CaTiGe2O7 in C2 by HSE06 hybrid DFT => calculated band gap E_g 4.95 eV